Simulation summary

Si2SO3 (C2) / RPA@r²SCAN / energy of mixing from SiS2 and SiO2 in the I-42d structure 58.70 meV/atom